Computed values

DFT-HSE06 run on trigonal MoOF (space group P3m1) finished: theoretical minimum vertical gap between the valence and conduction bands = 3.06 eV
r2SCAN+rVV10 with HSE06 band edges run on Na(110) coating on LiF(001) finished: n-type Schottky barrier = 4.55 eV
r2SCAN+rVV10 run on triclinic PS5Cl (space group P1) finished: formation energy per atom = -0.23 eV atom⁻¹
r2SCAN+rVV10 run on tetragonal Ba8AgBi5 (space group I-4) finished: energy separation between the two highest valence bands = 0.00 eV